Calculated properties

Compound, Space group, Method, Result
rhombohedral La2CoFeO6, R-3, r²SCAN+U, isochoric heat capacity (50 K) 32 J/(mol K); isochoric heat capacity (100 K) 85 J/(mol K); isochoric heat capacity (200 K) 162 J/(mol K); isochoric heat capacity (298 K) 199 J/(mol K); isochoric heat capacity (600 K) 235 J/(mol K); isochoric heat capacity (1000 K) 244 J/(mol K)
tetragonal YSc5Ru4, P4/mmm, r²SCAN, energy above hull 51 meV/atom; cohesive energy 5.42 eV/atom; states at Fermi level 0.70 per eV per atom; unenhanced Sommerfeld coefficient 16.4 mJ/(mol K²); density 6.35 g/cm³
tetragonal Au8Al, I4/mmm, r²SCAN, energy above hull 28 meV/atom; cohesive energy 3.53 eV/atom; states at Fermi level 0.29 per eV per atom; unenhanced Sommerfeld coefficient 6.12 mJ/(mol K²); density 17.18 g/cm³; formation energy with spin-orbit coupling -0.096 eV/atom
monoclinic Cu8Zn2Si, C2/m, r²SCAN, energy above hull 14 meV/atom; cohesive energy 3.59 eV/atom; states at Fermi level 0.26 per eV per atom; unenhanced Sommerfeld coefficient 6.8 mJ/(mol K²); density 8.50 g/cm³